DFT results

We ran r²SCAN on Pb$_{3}$SnSe$_{3}$Te in Amm2 (ε$_{biax}$ = -1% in the (001) plane) and found that its maximum first-shell Sn–neighbour separation r$_{max}$ is 3.144 angstrom and its relative change in the (001) interplanar spacing is 0.719 %.